First-principles data

[r2SCAN+rVV10] CaYbNi4 (F-43m): total spin moment = 1.03 μB per formula unit
[DFT (r2SCAN)] Lu₂OF₄ (#51): total spin moment = 0.00 μB per formula unit